We ran r2SCAN+rVV10 on Al2HgSi3As4 (space group C2) and found that its net magnetisation per formula unit is 0.00 Bohr magnetons.

When Bi4Ba3Li4 (space group Immm) is calculated with r2SCAN+rVV10, the net magnetisation per formula unit is 0.00 Bohr magnetons.

When ScCo4In (space group F-43m) is calculated with revTPSS, the net magnetisation per formula unit is 4.52 Bohr magnetons.

We ran LDA on iron palladium (space group R-3m) and found that its net magnetisation per formula unit is 3.14 Bohr magnetons.

When Sm2As4O9 (space group P-1) is calculated with PBE0 (remark: 4f moments left out), the net magnetisation per formula unit is 0.00 Bohr magnetons.

We ran WC on CuNi (space group Pm-3m) (remark: doubtful) and found that its net magnetisation per formula unit is 0.22 Bohr magnetons.

We ran r2SCAN+rVV10 on KSnS3 (space group P-1) and found that its net magnetisation per formula unit is 0.00 Bohr magnetons.

We ran r2SCAN+rVV10 on MoV2O8 (space group Pc) and found that its net magnetisation per formula unit is 0.00 Bohr magnetons.

We ran r2SCAN on CuGdS2 (space group P21/c) and found that its net magnetisation per formula unit is 0.00 Bohr magnetons.

When dichromium nitride (space group P-31m) is calculated with RPBE (remark: in its own antiferromagnetic order), the net magnetisation per formula unit is 0.00 Bohr magnetons.

When potassium chromite (space group C2/m) is calculated with PBEsol+U, the net magnetisation per formula unit is 0.00 Bohr magnetons.

We ran r2SCAN on barium nickel fluoride (space group Cmc21) (remark: in its own antiferromagnetic order) and found that its net magnetisation per formula unit is 0.00 Bohr magnetons.